calcium platinum phosphide CaPt3P in #99; DFT (r2SCAN); reflectance (450 nm) 56 %; reflectance (550 nm) 57 %; reflectance (633 nm) 63 %; reflectance (650 nm) 66 %